DFT results

r2SCAN+rVV10 predicts that La₆SeBr₈ in R3̄, #148 has an electronic DOS at the Fermi energy of 0.54 per eV per atom.
r2SCAN+rVV10 gives MgLa₅Te₈ in I4̄, #82 an electronic DOS at the Fermi energy of 0.49 per eV per atom.